Simulation summary

a-Ge-Se-Sb (34 at.% Se and 27 at.% Sb, balance Ge) | r2SCAN with HSE06's shift (remark: a learned potential made the glass) | index of refraction (n) for 1550 nm light 4.517
a-Te-Ga-In (17 at.% Ga and 13 at.% In, balance Te) | r2SCAN with HSE06's shift (remark: a learned potential made the glass) | index of refraction (n) for 1550 nm light 3.898
amorphous Sb31As16Te53 | r2SCAN with HSE06's shift (remark: a learned potential made the glass) | index of refraction (n) for 1550 nm light 5.007
a-Sb-Te-Ge (36 at.% Te and 27 at.% Ge, balance Sb) | r2SCAN with HSE06's shift (remark: a learned potential made the glass) | index of refraction (n) for 1550 nm light 5.198
a-Sb-Se-S-P (26 at.% Se, 22 at.% S and 15 at.% P, balance Sb) | r2SCAN with HSE06's shift (remark: a learned potential made the glass) | index of refraction (n) for 1550 nm light 3.364
amorphous In5Se55Te40 | r2SCAN with HSE06's shift (remark: a learned potential made the glass) | index of refraction (n) for 1550 nm light 3.831
a-Sb-Ge-Te-Se (26 at.% Ge, 24 at.% Te and 21 at.% Se, balance Sb) | r2SCAN with HSE06's shift (remark: a learned potential made the glass) | index of refraction (n) for 1550 nm light 4.659
a-Te-Ga-Sb-In (25 at.% Ga, 25 at.% Sb and 18 at.% In, balance Te) | r2SCAN with HSE06's shift (remark: a learned potential made the glass) | index of refraction (n) for 1550 nm light 4.863
a-Se-Ge-Sb-Sn (23 at.% Ge, 22 at.% Sb and 8 at.% Sn, balance Se) | r2SCAN with HSE06's shift (remark: a learned potential made the glass) | index of refraction (n) for 1550 nm light 4.018
amorphous Ge7Te87Se6 | r2SCAN with HSE06's shift (remark: a learned potential made the glass) | index of refraction (n) for 1550 nm light 4.781